Simulation summary

- C1 Cr1 Ta1 in P4/nmm, No. 129: r2SCAN cell volume V (6 atoms) 71.40 Å³
- LiPtIn2 in Fm-3m: PBE cell volume 291.9 Å³, number of formula units Z 4